Calculated properties

zircon-type hafnium orthosilicate, migration of the Ta interstitial, charge state +2, unpaired electrons: 1 | DFT-r2SCAN | migration energy along [0 0 1]: 0.28 eV | upper bound on the 3D migration barrier: 2.53 eV